Simulation summary

Task: estimate the r2SCAN result for the V(N)–B(Si) complex in beta-trisilicon tetranitride in No. 176.
Answer: metastable (2+/+) double donor level above the valence band 0.81 eV, metastable (+/0) donor level above the valence band 0.20 eV and metastable (0/-) acceptor level above the valence band 4.18 eV

Q: What does r2SCAN give for Rb2CoAgH6 in P-3m1?
A: The electron density-of-states effective mass is 2.3 m0, the effective conduction band density of states (300 K) is 8.5e+19 cm⁻³, the CB1–CB2 separation is 0.37 eV, the effective mass of holes is 15 m0, the hole density-of-states effective mass is 35 m0 and the VB effective density of states at room temperature is 5.1e+21 cm⁻³.

Q: What does r²SCAN+rVV10 give for a-GeSiSbSe (atomic ratio Ge:Si:Sb:Se = 29:13:19:39) (remark: a learned potential made the glass)?
A: The density (d) is 4.610 g/cm³, the E-modulus is 30.559 GPa, the mean coordination number (MCN) is 3.057, the mean bond length is 2.502 Å and the ΔE_form is -0.103 eV atom⁻¹.

Task: estimate the r2SCAN result for monoclinic Sn3Pd2Mg2Sr2Ge in No. 5.
Answer: V/N 24 Å³ per atom